First-principles data

[r2SCAN+rVV10] C20H16Cd2N10O16 [#2]: band gap pressure coefficient = -91.6 meV/GPa, theoretical volume deformation potential of the band gap aV = 1.87 eV, theoretical V(∂Eg^dir/∂V) = 1.98 eV, hydrostatic bulk modulus = 20.4 GPa
[r2SCAN meta-GGA] VMg3N3 [#63]: band gap pressure coefficient = -13.2 meV/GPa, theoretical volume deformation potential of the band gap aV = 1.60 eV, theoretical V(∂Eg^dir/∂V) = 1.62 eV, hydrostatic bulk modulus = 121 GPa
[r2SCAN meta-GGA] Al2AuCuSe4 [#121]: band gap pressure coefficient = 59.3 meV/GPa, theoretical volume deformation potential of the band gap aV = -4.19 eV, theoretical V(∂Eg^dir/∂V) = -4.19 eV, hydrostatic bulk modulus = 70.7 GPa
[r2SCAN+U] CaVO2 [R-3m]: band gap pressure coefficient = -13.3 meV/GPa, theoretical volume deformation potential of the band gap aV = 1.97 eV, theoretical V(∂Eg^dir/∂V) = 1.91 eV, slope of ln(magnetic moment) vs. ln(volume) = 0.25, hydrostatic bulk modulus = 148 GPa